Simulation summary

r2SCAN+U run on TlCrP2O7 (space group P21/c) finished: bulk modulus K = 69 GPa
r2SCAN+rVV10 run on CdZnTe2 (space group R3m) finished: bulk modulus K = 46 GPa
SevenNet-0+D3(BJ) (machine-learned potential) run on Ba2AlNbO6 (space group Fm-3m) finished: bulk modulus K = 157 GPa
PET-OMat-S (machine-learned potential) run on TaFe2B4 (space group Immm) finished: bulk modulus K = 262 GPa
DFT-r2SCAN run on La2Zn3Al5 (space group P-4m2) finished: bulk modulus K = 77 GPa
HSE06+D3(BJ) run on AtBr3 (space group Cmc2_1) (remark: doubtful: it relaxed to a cell whose proportions differ from the given one's by over 8%) finished: bulk modulus K = 10 GPa
DFT-r2SCAN run on Ti2NbSnN (space group Cmcm) finished: bulk modulus K = 157 GPa
PET-OMat-S (machine-learned potential) run on MnFe5Ga4 (space group P4/mmm) finished: bulk modulus K = 169 GPa
DFT-r2SCAN run on Mn2IrRh2PtAl2 (space group P-4m2) finished: bulk modulus K = 208 GPa
DFT-r2SCAN run on Ce2HfO5 (space group Pnma) finished: bulk modulus K = 122 GPa
EAM (force field) run on Fe3Co3Ni2 (space group P2/m), superlattice, 1/1 stacking finished: bulk modulus K = 151 GPa
DFT-r2SCAN run on MgYCu2 (space group P63/mmc) finished: bulk modulus K = 77 GPa
DFT-r2SCAN run on Tm3Ni6Si2 (space group Im-3m) finished: bulk modulus K = 137 GPa
DFT-r2SCAN run on Dy2Al (space group Pnma) finished: bulk modulus K = 58 GPa
DFT-r2SCAN run on KO3 (space group I4/mcm) finished: bulk modulus K = 22 GPa
DFT-r2SCAN run on Zr3IrGa3Ge2 (space group P-62m) finished: bulk modulus K = 139 GPa
DFT-r2SCAN run on NiS (space group Fm-3m) finished: bulk modulus K = 111 GPa [measured: NiS (phase not stated): bulk modulus = 156 GPa]
DFT-r2SCAN run on Y4MgZn3 (space group Pmmm) finished: bulk modulus K = 58 GPa
r2SCAN+rVV10 run on CmSCl (space group P21/c) finished: bulk modulus K = 48 GPa
r2SCAN+U run on Sr3YCr2O8 (space group P1) finished: bulk modulus K = 140 GPa
DFT-r2SCAN run on LaPtAlO6 (space group P312) finished: bulk modulus K = 148 GPa
DFT-r2SCAN run on ScV2Al20 (space group Fd-3m) finished: bulk modulus K = 103 GPa
DFT-r2SCAN run on Ca3MoO6 (space group P2_1/c) finished: bulk modulus K = 130 GPa
DFT (LDA) run on gray As (space group R-3m) finished: bulk modulus K = 61 GPa [measured: bulk modulus = 59 GPa]
DFT-r2SCAN run on RhAsP (space group P2_1/c) finished: bulk modulus K = 162 GPa
r2SCAN+rVV10 run on LiAcBi (space group P4/nmm) finished: bulk modulus K = 41 GPa
DFT-r2SCAN run on Sc3GaS2 (space group Immm) finished: bulk modulus K = 91 GPa
DFT-HSE06 run on Ga3AlAs2Sb2 (space group Pmm2) finished: bulk modulus K = 62 GPa
r2SCAN+rVV10 run on C4H6N2O7SSr (space group P-1) finished: bulk modulus K = 30 GPa
r2SCAN+rVV10 run on C6H12Cl4N2O2Sn (space group P-1) finished: bulk modulus K = 12 GPa
DFT-r2SCAN run on Sr2F5 (space group Ibam) finished: bulk modulus K = 75 GPa
r2SCAN+rVV10 run on YBiO4 (space group P2/c) finished: bulk modulus K = 144 GPa